DFT results

| Crystal | Space group | Method | Result |
|---|---|---|---|
| K5LiAs2 | P63/mmc | r2SCAN+SOC | valence spin splitting 0.00 meV; valence spin splitting coefficient α 0.00 eV Å; conduction spin splitting 0.00 meV; conduction spin splitting coefficient α 0.00 eV Å |
| C24H35I2NO5 | P1 | r2SCAN+SOC | valence spin splitting 19 meV; valence spin splitting coefficient α 0.13 eV Å; conduction spin splitting 6 meV; conduction spin splitting coefficient α 0.08 eV Å |
| PbBiO2Cl | Cmcm | r2SCAN+SOC | valence spin splitting 0.00 meV; valence spin splitting coefficient α 0.00 eV Å; conduction spin splitting 0.00 meV; conduction spin splitting coefficient α 0.00 eV Å |
| Na2LiCdBr5 | Cmc21 | r2SCAN+SOC | valence spin splitting 16 meV; valence spin splitting coefficient α 0.19 eV Å; conduction spin splitting 0.00 meV |